When Ca6Ta7N14 (space group R-3) (wavelength: 555, thickness: 200) is calculated with GGA-PBEsol, the redness a* is -8, the yellowness b* is -7, the chroma C* is 11, the share of sunlight that a flat surface absorbs is 57 %, the transmittance of daylight through a film 200 nm thick is 3 % and the width of the hyperbolic range of photon energy is 0.23 eV.